{"compound": "Ba3InS4Br", "space_group": "P-43m", "method": "DFT (r2SCAN)", "cell volume (9 atoms) [Å³]": 315.4}
{"compound": "Fe2Pt3Ni3 intermetallic", "space_group": "Cm", "method": "DFT (r2SCAN)", "volume of the unit cell (Z = 2) [Å³]": 207.9}
{"compound": "Cu2InAlS2Se2", "space_group": "P1", "method": "PET-OMAD-S+D3(BJ) (machine-learned potential)", "volume of the conventional unit cell [Å³]": 162.2, "number of atoms in the cell": 8}
{"compound": "K2AgCoH6", "space_group": "P-3m1", "method": "hybrid DFT (HSE06)", "unit cell volume (Z = 1) [Å³]": 142.4}
{"compound": "Y2Mo4O15 (yttrium molybdenum oxide)", "space_group": "P2_1/c", "method": "hybrid DFT (HSE06)", "unit cell volume [Å³]": 682.1, "number of formula units Z": 2}
{"compound": "Pd5Te4 (palladium telluride)", "space_group": "C2", "method": "r2SCAN+rVV10", "unit cell volume [Å³]": 410.8, "number of atoms in the cell": 18}
{"compound": "InGaAlAs3 (indium gallium aluminum arsenide)", "space_group": "P3m1", "method": "DFT (PBE)", "unit cell volume [Å³]": 154.5, "number of formula units Z": 1}
{"compound": "Al3As2Sb", "space_group": "P3m1", "method": "r2SCAN+D3(BJ)", "unit cell volume [Å³]": 148.0, "number of formula units Z": 1}
{"compound": "AgMnO2 (silver manganese oxide)", "space_group": "C2/m", "method": "PET-OMat-S (machine-learned potential)", "remark": "not the ground state", "unit cell volume [Å³]": 105.5, "number of formula units Z": 2, "volume per atom [Å³]": 13.18}
{"compound": "Li2NpPuF8", "space_group": "I-4", "method": "DFT (r2SCAN)", "volume of the conventional unit cell [Å³]": 319.4, "number of formula units Z": 2, "volume per atom [Å³]": 13.31}
{"compound": "SnMo3S7Te", "space_group": "P3m1", "method": "rev-vdW-DF2", "volume of the unit cell (Z = 1) [Å³]": 236.9}
{"compound": "As2SeS2", "space_group": "C2/m", "method": "r2SCAN+rVV10", "unit cell volume (Z = 4) [Å³]": 456.2}
{"compound": "LiAgUF8 (lithium silver uranium fluoride)", "space_group": "I-4m2", "method": "DFT (r2SCAN)", "unit cell volume (22 atoms) [Å³]": 320.0, "volume per atom [Å³]": 14.54}
{"compound": "PtIn2 intermetallic", "space_group": "I4/mcm", "method": "hybrid DFT (HSE06)", "unit-cell volume (12 atoms) [Å³]": 246.1}
{"compound": "trimagnesium diarsenide (Mg3As2)", "space_group": "Pbcn", "method": "DFT (r2SCAN)", "conventional cell volume (20 atoms) [Å³]": 444.2}
{"compound": "dialuminum tritelluride (Al2Te3)", "space_group": "I4_1md", "method": "DFT (PBEsol)", "cell volume (20 atoms) [Å³]": 691.3}